Crystal & Symmetry & Functional & Remark & Result \\
\hline
KNpCl₅ (potassium neptunium chloride) & C2/c & r2SCAN+rVV10 & - & total magnetic moment 0.00 μB per formula unit \\
VNbO4 & Imm2 & TPSS & another spin order may be lower & magnetic moment 2.00 μB/formula unit \\
CuCdGaTe₃ (copper cadmium gallium telluride) & Cm & r2SCAN+rVV10 & - & total spin moment per formula unit 0.00 μB \\
Na2CaNpO4 & P2/m & r2SCAN meta-GGA & - & total spin moment 3.00 μB per formula unit \\
Ag₂FeSnS₄ (silver iron tin sulfide) & Fmm2 & vdW-DF-C09 & - & total spin moment per formula unit 0.00 μB \\
Ag₁₆MgBe₇Si₈Te₃₂ & I4̄ & HSEsol & - & magnetic moment 0.00 μB/formula unit \\
LuMgAu2Sn2 & P-4m2 & r2SCAN meta-GGA & - & magnetic moment per formula unit 0.00 μB \\
intermetallic VW₅Sn & I4/mmm & r2SCAN meta-GGA & the magnetic order is undecided & total spin moment 0.00 μB per formula unit \\
Fe₃Sb₂O₄Br₄ & Cmce & r2SCAN+U+rVV10 & the magnetic order is undecided & magnetic moment per formula unit 0.00 μB \\
HoIr2Sn2 & I4/mmm & DFT (PBEsol) & another spin order may be lower & net magnetic moment per f.u. 3.49 Bohr magnetons \\
Ca3CoNiO6 & R-3c & r2SCAN meta-GGA & another spin order may be lower & net magnetic moment 3.00 μB/formula unit \\
yttrium monotelluride & Cmcm & r2SCAN meta-GGA & - & net magnetic moment 0.00 μB per formula unit \\
FrMnCl3 & P63/mmc & vdW-DF-cx+U+SOC & not the ground state & net moment per formula unit 5.00 μB \\
intermetallic Mn₄Pd₅Pt₄ & I4/m & r2SCAN meta-GGA & - & M_tot 0.00 μB per formula unit \\
SnF₃ (tin fluoride) & R3̄ & r2SCAN+rVV10 & - & total magnetic moment 0.00 μB per formula unit \\
SrGdH₄ (strontium gadolinium hydride) & P4/mmm & r2SCAN meta-GGA & the magnetic order is undecided & net moment 0.00 μB/formula unit \\